Calculations on TiFe4Pd (#216) with r2SCAN meta-GGA yield a ΔH_f of -0.13 eV per atom.
With HSE06 hybrid DFT, we obtain for a sheet of MnSnS4 (P2/m) (1 layer) a magnetic moment per atom of 0.50 Bohr magnetons per atom.
With r²SCAN+rVV10, we obtain for C6H2Cl3OTl (C2/c) a thallium electric field gradient (V_zz) of 10.4 ×10²¹ V/m², an asymmetry parameter of the electric field gradient at Tl of 0.55, an oxygen electric field gradient (V_zz) of 13.6 ×10²¹ V/m², an asymmetry parameter of the electric field gradient at O of 0.67, a magnitude of e²qQ/h at the O site of 8.43 MHz and a highest zero-field quadrupole resonance frequency of the O nuclei of 2.36 MHz.
Calculations on ordered Cs0.5K0.5FeI4 (#12) with r²SCAN+U+rVV10 yield a m_h* along b of 0.47 m_e, an effective hole mass along a direction tilted 5° from the c axis of 7.4 m_e and a hole effective mass at 5° from the normal to the bc plane of 18 m_e.